First-principles data

With DFT (r2SCAN), we obtain for tetragonal MgPd₅Si (space group P4/mmm) a unit cell volume (Z = 1) of 106.8 Å³.